When monoclinic CsAsSe$_3$ [P2$_1$, No. 4] is calculated with r2SCAN+rVV10, the energy offset between the first and second valence bands is 0.11 eV.
We ran r2SCAN on monoclinic ordered Hf$_{0.5}$Zr$_{0.5}$IrSb [Pm, No. 6] and found that its energy offset between the first and second valence bands is 0.00 eV.
When cubic Mg$_4$P$_6$ON$_{12}$ [I$\bar{4}$3m, No. 217] is calculated with r2SCAN, the energy offset between the first and second valence bands is 0.00 eV.
When Cu2Al2Te3Se [C2] is calculated with r2SCAN+rVV10, the energy offset between the first and second valence bands is 0.05 eV.
When triclinic ZnF$_6$ [P$\bar{1}$, No. 2] is calculated with r2SCAN+rVV10, the energy offset between the first and second valence bands is 1.25 eV.
When Rb2BaPa2S7 [I4/mmm] is calculated with r2SCAN+rVV10, the energy offset between the first and second valence bands is 0.00 eV.
We ran r2SCAN+rVV10 on orthorhombic NH$_4$VO$_3$ [Pbcm, No. 57] and found that its energy offset between the first and second valence bands is 0.00 eV.
We ran r2SCAN+rVV10 on rhombohedral Ca$_3$SnBr$_8$ [R$\bar{3}$m, No. 166] and found that its energy offset between the first and second valence bands is 1.24 eV.
We ran r2SCAN+rVV10 on C17H12ClNO [P-1] and found that its energy offset between the first and second valence bands is 0.01 eV.
We ran r2SCAN+rVV10 on triclinic C$_{15}$H$_{16}$O$_2$S$_2$ [P$\bar{1}$, No. 2] and found that its energy offset between the first and second valence bands is 0.09 eV.
We ran r2SCAN+rVV10 on C8H7N3S2 [P212121] and found that its energy offset between the first and second valence bands is 0.00 eV.
When rhombohedral Tl$_2$PbHgCl$_6$ [R3, No. 146] is calculated with r2SCAN+rVV10, the energy offset between the first and second valence bands is 0.64 eV.
When hexagonal tungsten bronze-type aluminum fluoride is calculated with r2SCAN, the energy offset between the first and second valence bands is 0.01 eV.
We ran r2SCAN+rVV10 on RbCuIn2Br8 [R-3] and found that its energy offset between the first and second valence bands is 0.00 eV.
We ran r2SCAN on rhombohedral TlPr(SO$_4$)$_2$ [R$\bar{3}$, No. 148] and found that its energy offset between the first and second valence bands is 0.04 eV.
We ran r2SCAN+rVV10 on HgCl2·H2O [Cmc21] and found that its energy offset between the first and second valence bands is 0.18 eV.
We ran r2SCAN+rVV10 on triclinic C$_{11}$H$_{10}$Cl$_2$N$_2$O$_4$ [P$\bar{1}$, No. 2] and found that its energy offset between the first and second valence bands is 0.05 eV.
When La2GeTaN5 [Cmc21] is calculated with r2SCAN, the energy offset between the first and second valence bands is 0.00 eV.
When monoclinic (N$_2$H$_6$)Br$_2$·2H$_2$O [P2$_1$/c, No. 14] is calculated with r2SCAN+rVV10, the energy offset between the first and second valence bands is 0.00 eV.
We ran r2SCAN+rVV10 on Sr3Pr2UP6 [C2/m] and found that its energy offset between the first and second valence bands is 0.21 eV.
When tetragonal NaMgBi [P4/nmm, No. 129] is calculated with r2SCAN+rVV10, the energy offset between the first and second valence bands is 0.00 eV.
We ran r2SCAN+rVV10 on rhombohedral TlLuTe$_2$ [R$\bar{3}$m, No. 166] and found that its energy offset between the first and second valence bands is 0.90 eV.
We ran r2SCAN on rhombohedral Na$_2$AgInF$_6$ [R3, No. 146] and found that its energy offset between the first and second valence bands is 0.00 eV.
We ran r2SCAN on rhombohedral Sm$_3$Tb$_5$N$_8$ [R$\bar{3}$m, No. 166] and found that its energy offset between the first and second valence bands is 0.00 eV.